monoclinic PbCuAsO4 (P2/c, monoclinic), temperature: 600, bands: hse06, carriers: electrons, doping: 19 / AMSET without the carriers' screening of phonons (r2SCAN's bands fitted to HSE06's, with spin-orbit coupling) / AMSET-predicted Seebeck coefficient α at 600 K for 10¹⁹ cm⁻³ electron doping: -369 μV/K / maximum n-type power factor at 600 K (AMSET): 2.5 μW/(cm K²) / peak n-type thermoelectric power factor S²σ at 600 K along the most favorable axis, from AMSET: 3.1 μW/(cm K²) / n-type power factor anisotropy at 600 K (AMSET, best-axis peak over worst-axis value at the same doping): 1.5 / peak dimensionless figure of merit for electron carriers at 600 K with an assumed phonon thermal conductivity κph: 0.12